First-principles data

## zinc-blende ZnS
PET-MAD-S 1.6 (machine-learned potential) results
volume of the conventional unit cell (8 atoms): 156.7 Å³
volume per atom: 19.58 Å³

## Gd4Hf3O12 (P-1)
r2SCAN results
volume of the conventional unit cell: 510.3 Å³
number of atoms in the cell: 38

## stannite Cu2ZnGeS4 (I-42m)
r2SCAN results
volume of the conventional unit cell (Z = 2): 297.3 Å³

## Zr2TaNb5O12 (P1)
HSE06 results
volume of the conventional unit cell: 278.3 Å³
number of atoms in the cell: 20

## Na2CrO3 (#15)
r²SCAN+U results
volume of the conventional unit cell: 305.5 Å³
number of atoms in the cell: 24

## ScInCS (#156)
r²SCAN+rVV10 results
volume of the conventional unit cell: 82.01 Å³
number of atoms in the cell: 4
volume per atom: 20.50 Å³

## calcium fluoride bromide (#216)
PBEsol+D3(BJ) results
volume of the conventional unit cell (12 atoms): 253.3 Å³

## Na2SnPbI6 (#83)
PET-OMAD-S (machine-learned potential) results
volume of the conventional unit cell (Z = 1): 427.2 Å³

## Nd2SnTe (#141)
HSE06 results
volume of the conventional unit cell: 519.0 Å³
number of atoms in the cell: 16

## Magnéli phase V6O11
r2SCAN results
volume of the conventional unit cell (Z = 2): 339.0 Å³
volume per atom: 9.970 Å³

## PbSnCl4 (#166)
PBE results
volume of the conventional unit cell (hexagonal axes): 518.3 Å³
number of formula units Z: 3
volume per atom: 28.79 Å³

## Mn2RhSi (#119)
r2SCAN results
volume of the conventional unit cell (8 atoms): 105.4 Å³

## La4Mn3HfO12 (#2)
PBE results
volume of the conventional unit cell: 264.8 Å³
number of atoms in the cell: 20

## Heusler Co2MnGa (Fm-3m)
PBE results
volume of the conventional unit cell (16 atoms): 188.3 Å³
volume per atom: 11.77 Å³

## PdCd2In (#194)
r2SCAN results
volume of the conventional unit cell (8 atoms): 161.8 Å³

## Sr6Bi3I2Br (#12)
PBEsol results
volume of the conventional unit cell: 921.8 Å³
number of formula units Z: 2

## CuAu-ordered GaAlN2
PBEsol results
volume of the conventional unit cell: 43.68 Å³
number of formula units Z: 1
volume per atom: 10.92 Å³

## ZrCrB4 (#55)
r2SCAN results
volume of the conventional unit cell (24 atoms): 217.2 Å³
volume per atom: 9.050 Å³

## Sr2AuIn3 (Cm)
PET-OMat-S (machine-learned potential) results
volume of the conventional unit cell: 347.1 Å³
number of atoms in the cell: 12

## LaNiSb (#216)
HSEsol results
volume of the conventional unit cell: 277.2 Å³
number of atoms in the cell: 12

## Ga3Al2P5 (#8)
GFN1-xTB (tight binding) results
volume of the conventional unit cell: 442.3 Å³
number of formula units Z: 2

## Fe2PtPd (#123)
SevenNet-0 (machine-learned potential) results
volume of the conventional unit cell (Z = 1): 55.58 Å³

## MgRu2Sb (Fm-3m)
r2SCAN results
volume of the conventional unit cell (Z = 4): 244.3 Å³
volume per atom: 15.27 Å³

## zinc tin diphosphide (#166)
r²SCAN+rVV10 results
volume of the conventional unit cell (hexagonal axes, Z = 12): 1072 Å³